Computed values

compound, symmetry, system, functional, remark, result
Ti₂MnIr₂AgGa₂, P4̄m2, -, DFT (r2SCAN), -, field gradient's asymmetry (Ag) 0.00; field gradient Vzz (Ga) 1.72 ×10²¹ V/m²; field gradient's asymmetry (Ga) 0.41; quadrupole coupling size (Ga) 7.10 MHz; highest NQR line (Ga) 3.65 MHz
HfZrTi2N2, Pm, -, hybrid DFT (HSE06), -, density of states within about 0.2 eV of the Fermi level 0.343 states/eV per atom
C₄H₂O₄Pb, P2₁/c, -, r2SCAN+rVV10, -, energy above hull 207 meV/atom; cohesive energy 5.33 eV/atom; density 4.18 g/cm³; formation energy with spin-orbit coupling -0.750 eV/atom
SnPb₂Si₁₃, P4̄2m, "biaxial ε_∥ = +2.4%, (001) plane", DFT (r2SCAN), -, lattice constant a 5.800 Å; lattice constant c 11.20 Å; density 3.958 g/cm³; mean distance to the nearest neighbour 2.445 Å; shortest distance from Pb to its first shell of neighbours 2.602 Å; longest distance from Pb to its first shell of neighbours 2.623 Å
wurtzite cadmium telluride, P6₃mc, -, r2SCAN+SOC, "The undoped crystal's own electrons and holes change the coefficient by 10 μV/K or more up to 10¹⁸ per cm³ at 900 K, and the second set's often at heavier doping and lower temperature too. Those values hang on the gap, and on giving electrons and holes the same relaxation time. r2SCAN usually makes a gap too narrow. HSE06 gives these bands a gap of 1.32 eV", undoped Seebeck coefficient (600 K) -642 μV/K; undoped Seebeck coefficient (900 K) -422 μV/K
ZnIn₂GeN₄, I4̄2m, at a temperature of 300 K, DFT (r2SCAN), -, median free path (heat carriers) 210 nm; median speed (heat carriers) 3.2 km/s; median lifetime (heat carriers) 56 ps
Sr₃Pd₃Ag, Cmcm, -, DFT (r2SCAN), -, formation energy -0.55 eV per atom
Lu₆MoSb₂, P6̄2m, -, r2SCAN+rVV10, "metallic, and in good metals electrons carry most of the heat", bulk over shear modulus 1.64; longitudinal sound speed 3.60 km/s; transverse sound speed 2.09 km/s; mean sound speed 2.32 km/s; Debye temperature 235 K; minimum lattice thermal conductivity 0.50 W/(m K)
SrScZn2Ga2, P-3m1, -, DFT (r2SCAN), -, permittivity at 633 nm (ε1) -0.91; permittivity at 633 nm (ε2) 23
Mg₄GeSi, P4/mmm, -, DFT (r2SCAN), -, strongest infrared line 248 cm-1; strongest infrared line's intensity 1364 km/mol; total infrared intensity 3380 km/mol; highest polar longitudinal frequency 333 cm-1
Sr2CoCuP2, P-6m2, -, DFT (r2SCAN), -, field gradient Vzz (Sr) -3.72 ×10²¹ V/m²; field gradient's asymmetry (Sr) 0.42; quadrupole coupling size (Sr) 27.5 MHz; highest NQR line (Sr) 4.51 MHz; field gradient Vzz (Co) -9.01 ×10²¹ V/m²; field gradient's asymmetry (Co) 0.94
YAg₃Te₃, R3̄, -, hybrid DFT (HSE06), -, electronic permittivity 9.34; refractive index 3.06; birefringence 0.203; reflectance below the gap 0.257; electronic polarisability 33.3 Å³ per formula unit
Nb₂Te₃, C2/m, -, r2SCAN+rVV10, -, nearest neighbours (Nb–Te) 2.75 Å
PdNi₃In₆, P3m1, -, DFT (r2SCAN), -, lattice constant a 4.426 Å; lattice constant c 10.73 Å; density 8.860 g/cm³; mean distance to the nearest neighbour 2.639 Å; shortest distance between two atoms 2.587 Å
K₄BeAsP, R3m, -, PET-OMAD-S (machine-learned potential), -, lowest optical phonon at the zone centre (negative if imaginary) 42.01 cm⁻¹
KRaVS₄, P2₁/m, -, r2SCAN+rVV10, -, volume 28.4 Å³ per atom